Calculated properties

* YCu2Ga2 (space group P4/nmm), (100) surface, 6.1 Å film: PBEsol work function Φ 4.0 eV
* Sc3SeTe2(01-12) slab (space group No. 166): r2SCAN work function Φ 3.4 eV
* La2Pd3Al5 (space group Ibam), (110) surface, ending in PdAl over 2 Al: r2SCAN work function Φ 4.1 eV
* FeSb2Tm6(0001) slab (space group No. 189), terminated by Tm3Fe over Tm3Sb2: r²SCAN+rVV10 work function Φ 3.1 eV
* inverse Heusler CoFe2Si(100) slab, terminated by half a layer of FeSi over FeCo: r2SCAN work function Φ 4.3 eV
* CaMg4Sn2 (space group P42/mnm), (110) surface, ending in half a plane of Mg over Sn: r2SCAN work function Φ 3.6 eV
* Tc5Si3 (space group I4/mcm), (112) surface: r2SCAN work function Φ 4.7 eV
* Ag2Cr3NiSe8(0001) slab (space group No. 166), terminated by half a layer of Ni over Ag: r2SCAN work function Φ 5.1 eV
* Co5Pt6Si (space group P-3m1), (0001) surface: r2SCAN work function Φ 5.0 eV
* CoGa2Mg(110) slab (space group No. 139): r2SCAN work function Φ 3.8 eV
* Ge4Pt3Sr2Zn(112) slab (space group No. 115), terminated by PtGe over Sr2PtZnGe2: r2SCAN work function Φ 3.9 eV
* InPd2Se3(0001) slab (space group No. 164): r²SCAN+rVV10 work function Φ 4.8 eV
* ZrNi4In (space group F-43m), (100) surface: r2SCAN work function Φ 3.8 eV
* antiperovskite CCo3Mg(110) slab (space group No. 221): r2SCAN work function Φ 4.3 eV
* AlB2(0001) slab (space group No. 191), terminated by Al over 2 B: r2SCAN work function Φ 4.4 eV
* Ir2SbZn2(012) slab (space group No. 54): r2SCAN work function Φ 4.3 eV
* TaPt2, (001) film, about 8 Å thick ({11-20} on the underlying hexagonal axes), with V for the outermost Ta: PBEsol work function Φ 4.5 eV
* SbSc2Se(001) slab (space group No. 62), 20.2 Å film: PBEsol work function Φ 2.3 eV
* tau4-Al3FeSi2(100) slab (space group No. 60), no spin: r2SCAN work function Φ 4.6 eV
* CaPdBi (space group F-43m), (110) surface, 9.5 Å film: r2SCAN work function Φ 3.5 eV
* MnP2Pd7(001) slab (space group No. 139), terminated by P over 2 Pd: r2SCAN work function Φ 5.2 eV
* B2HoNi2(010) slab (space group No. 15), no spin: r2SCAN work function Φ 3.8 eV
* A15 Mo3Al (space group Pm-3n), (100) surface, ending in half a plane of Mo over Mo2Al: r2SCAN work function Φ 4.3 eV
* AlN2Ti(11-20) slab (space group No. 166), 5.8 Å film: PBEsol work function Φ 4.0 eV